Simulation summary

* Na₂GeSe₃ (#36): r2SCAN+rVV10 indirect exciton binding energy including ionic screening 0.1314 eV, lowest exciton binding energy including phonon screening 0.1314 eV, radius of the lowest-energy exciton including ionic screening 8.7 angstrom, phonon energy at which the cumulative ionic screening reaches 90% of its total 40 meV, relative weakening of the lowest-lying exciton's binding by ionic polarisation 34 %, binding energy of the direct exciton normalized to the energy of the highest-lying polar phonon modes 2.74